r²SCAN+rVV10 shifted to the HSE06 gap run on PdP2S6 (C2) finished: static refractive index n(0) = 3.36, high-frequency relative permittivity = 11.3, index of refraction at 589 nm = 3.59, optical birefringence (λ → ∞) = 0.641, optical anisotropy Δn (589 nm) = 0.400, photon energy hν at the 1 per micron onset of direct absorption = 1.51 eV
r2SCAN run on La2Rh4CuNiB2 (I4/mmm, tetragonal) finished: lowest optical-branch frequency at the BZ center (negative for an imaginary mode) = -28.60 1/cm
r²SCAN with HSE06 band edges run on MgCd3O4 (magnesium cadmium oxide) (Pmmm, orthorhombic), Cd self-interstitial (remark: further charges may be stable) finished: (+/2+) level relative to the valence band maximum = 1.27 eV, (+/2+) level's depth below the conduction band minimum = 0.01 eV, (0/+) level's depth below the conduction band minimum = 0.00 eV
r2SCAN run on YMnGe (yttrium manganese germanide) (P4/nmm, tetragonal) finished: total magnetic moment per atom = 0.00 μB per atom
r²SCAN with spin–orbit coupling run on β-BiB3O6 (P21/c, monoclinic), conduction electrons (remark: The electrons are so heavy that they may hop rather than move in bands, which the calculation assumes) finished: S (900 K, doping 1e+18 cm⁻³) = -795 μV/K, S (900 K, doping 1e+19 cm⁻³) = -597 μV/K, S (900 K, doping 1e+20 cm⁻³) = -398 μV/K, S (900 K, doping 1e+21 cm⁻³) = -194 μV/K
r²SCAN with HSE06 band edges run on TiSn7O16 (titanium tin oxide) (Immm, orthorhombic), H in an interstitial position (remark: further charges may be stable) finished: no. of unpaired electrons for defect charge +1 = 0.00, no. of unpaired electrons for defect charge 0 = 1
r²SCAN+U run on Ba2AlMoO6 (barium aluminum molybdenum oxide) (C2/m, monoclinic) finished: cell volume per atom = 13.3 Å3/atom
PBEsol run on intermetallic Co2Pt3Pd2 (C2/m, monoclinic), spin-restricted finished: cell volume per atom = 13.6 Å3/atom
r²SCAN+rVV10 with HSE06 band edges run on magnesium silicon nitride (010)/BiGaO3(001) interface finished: valence band offset (MgSiN2 relative to BiGaO3) = 0.208 eV, conduction band offset (MgSiN2 relative to BiGaO3) = 2.85 eV
HSE06 run on intermetallic RuPd2Al3 (P4/mmm, tetragonal) finished: cell volume per atom = 13.8 Å3/atom
r²SCAN+rVV10 run on glassy Si67C6N7H20 (at.%, 2.205 g/cc) (remark: a learned potential made the glass; the alloy has partly unmixed) finished: isochoric specific heat capacity from harmonic phonons at 500 K = 0.964 J/g·K, isochoric specific heat capacity from harmonic phonons at 600 K = 1.01 J/g·K
r²SCAN+rVV10 run on MoTeSe (P-3m1, trigonal) finished: cell volume per atom = 23.1 Å3/atom
r²SCAN+rVV10 shifted to the HSE06 gap run on RhSF (P3m1, trigonal) finished: static refractive index n(0) = 2.82, high-frequency relative permittivity = 7.95, index of refraction at 589 nm = 3.11, optical birefringence (λ → ∞) = 0.782, optical anisotropy Δn (589 nm) = 1.020, photon energy hν at the 1 per micron onset of direct absorption = 3.05 eV
LDA run on Sr2CaGaN3 (P4/mmm) finished: lowest optical-branch frequency at the BZ center (negative for an imaginary mode) = 76.37 1/cm
r2SCAN run on intermetallic La5Sc4Sn4 (I4/m, tetragonal) finished: D(EF) with spin-orbit interaction = 0.59 per eV per atom
r2SCAN run on CaBiMgO4 (calcium bismuth magnesium oxide) (Imma, orthorhombic) finished: solar absorptance of an opaque sample = 81 %, daylight transmittance of a 10 nm film = 95 %, spectral width of the hyperbolic regime = 0.58 eV, interband ε2 averaged over 800–2500 nm = 2.4
r2SCAN run on intermetallic W4Mo5 (I4/mmm, tetragonal) finished: interband ε2 at 3 eV = 25, interband ε2 at 5 eV = 26
r²SCAN+rVV10 run on glassy Si46C54 (at.%, 2.572 g/cc) (remark: a learned potential made the glass; the glass is under strong stress; this method failed its lab check; its conductivities tend to be low) finished: thermal conductivity at 300 K from Allen-Feldman theory = 1.31 W/(m K), thermal diffusivity at 300 K = 0.652 mm²/s
r²SCAN+rVV10 run on Ba2AlSbSe5 (Cmc21, orthorhombic), at 300 kelvin finished: median speed of heat-carrying phonons along the lowest-κ direction = 1.2 km s⁻¹, τ_median of heat carriers along the axis of smallest κ = 7.2 ps
r2SCAN run on intermetallic LaPt4Ga (P-6m2, hexagonal) (remark: metallic, and in good metals electrons carry most of the heat) finished: ratio of bulk modulus to shear modulus = 4.30, longitudinal sound velocity vL = 3.93 km s⁻¹, S-wave velocity VS = 1.66 km s⁻¹, mean sound speed = 1.87 km s⁻¹, Debye temperature TD = 210 K, glass limit of κ_lat = 0.57 W/(m K)
r2SCAN run on Zn3BeO4 (zinc beryllium oxide) (Pmn21, orthorhombic) finished: ratio of bulk modulus to shear modulus = 2.74, longitudinal sound velocity vL = 6.74 km s⁻¹, S-wave velocity VS = 3.34 km s⁻¹, mean sound speed = 3.75 km s⁻¹, Debye temperature TD = 513 K, glass limit of κ_lat = 1.6 W/(m K)
r2SCAN run on Zr4RhN2 (zirconium rhodium nitride) (Cmcm, orthorhombic) finished: ⟨V_Bader⟩(Zr) = 14.1 Å3, ⟨V_Bader⟩(Rh) = 26.1 Å3, ⟨V_Bader⟩(N) = 13.1 Å3
HSE06 run on SrCr2(SeO3)4 (P2/m, monoclinic) finished: maximum absolute site-projected moment within Cr spheres = 2.46 μB
r2SCAN run on Hf2CoIrSb2 (hafnium cobalt iridium antimonide) (Pm, monoclinic) finished: average net Bader charge per Hf atom = 1.66 e, average net Bader charge per Co atom = -0.98 e, average net Bader charge per Ir atom = -1.77 e, average net Bader charge per Sb atom = -0.29 e